DFT results

Formula & Symmetry & System & Method & Harmonic vibrational heat capacity at T = 298 K using a machine-learning force field (MLFF) [J/(mol K)] \\
\hline
ZnNiMnO₄ & P4₃22 & - & a learned potential, harmonic, at constant volume, without any electrons' part, on a structure that the potential relaxed and DFT didn't & 128.8 \\
Nb7Ge & F4132 & - & PET-MAD, harmonic, at constant volume, on a structure that the potential relaxed and DFT didn't & 191.2 \\
Zr₂Zn₂Sn & P-62m & - & PET-MAD, harmonic, at constant volume, on a structure that the potential relaxed and DFT didn't & 119.5 \\
YPtCrO₅ & P2₁2₁2₁ & - & PET-OMat, harmonic, at constant volume, on a structure that the potential relaxed and DFT didn't & 150.4 \\
Ca2Rh3In & R-3m & - & a learned potential, harmonic, at constant volume, without any electrons' part, on a structure that the potential relaxed and DFT didn't & 142.8 \\
Y₂Ni₂S₅ & Cmc2₁ & - & PET-OMat, harmonic, at constant volume, on a structure that the potential relaxed and DFT didn't & 207.0 \\
Sc2MoN & P4/nmm & - & PET-MAD, harmonic, at constant volume, on a structure that the potential relaxed and DFT didn't & 84.4 \\
InGa₂AlO₆ & Pna2₁ & - & a learned potential, harmonic, at constant volume, without any electrons' part, on a structure that the potential relaxed and DFT didn't & 178 \\
YRhTiO₅ & Pbam & - & PET-MAD, harmonic, at constant volume, on a structure that the potential relaxed and DFT didn't & 150.4 \\
Y2Ge & I212121 & - & PET-OMat, harmonic, at constant volume, on a structure that the potential relaxed and DFT didn't & 72.3 \\
LiYRuH₆ & F-43m & element: Li & a learned potential, harmonic, at constant volume, on a structure that the potential relaxed and DFT didn't & 107.1 \\
Sr₂MgAlN₃ & P-1 & - & PET-MAD, harmonic, at constant volume, on a structure that the potential relaxed and DFT didn't & 136.5 \\